Calculated properties

According to r2SCAN+rVV10 with HSE06 band edges, a vacancy on the O sublattice (v_O) in αII-VO(PO4) (2c position, (x, y, z) = (0.25, 0.25, 0.75)) (remark: further charges may be stable) has a (+2/+1) double donor level above the valence band of 1.38 eV and a (+2/+1) double donor level below the conduction band of 1.72 eV.
According to r²SCAN, La4Pd2In5 in P2/m, No. 10 has a resistivity × MFP, worst axis of 29.0 ×10⁻¹⁶ Ω m².
At the r2SCAN+rVV10 shifted to the HSE06 gap level, C12H14Cl2N2OSZn in P-1, No. 2 shows a principal refractive index at 589 nm (31° from a) of 1.61, a principal refractive index at 589 nm (axis inclined 31° to c) of 1.86 and an index of refraction at 589 nm along a principal axis tilted 45° from b of 2.00.
At the RS-DDH level, CsRbO in F-43m, No. 216 shows a computed energy gap of 3.41 eV.
According to r²SCAN, PtNiSi in F-43m has a cell volume per atom of 13.9 Å3/atom.
At the r²SCAN level, SrCa4Zn5 in P4/mmm, No. 123 shows a R(450 nm) of 57 %, a R(550 nm) of 58 %, a R(633 nm) of 48 % and a R(650 nm) of 48 %.
At the r²SCAN level, Cu2HfSeS2 in C2/m, No. 12 shows a cell volume per atom of 19.1 Å3/atom.
At the r²SCAN level, Fe2Al2Si3 in Fmm2, No. 42 shows a cell volume per atom of 13.0 Å3/atom.